Simulation summary

La$_{2}$IrRhP$_{2}$O$_{2}$ [No. 115], molybdenum substituting for rhodium, 1 in every 4 substituted
functional: HSE06
substitution energy E$_{sub}$: -0.7 eV